Computed values

r²SCAN run on orthorhombic RuTa3N in No. 63 (remark: elastically unstable) finished: mass density = 15.1 g/cm3
r2SCANh run on orthorhombic Pt2Li2H5 in No. 74 finished: mass density = 8.70 g/cm3, energy relative to the most stable decomposition products = 63 meV per atom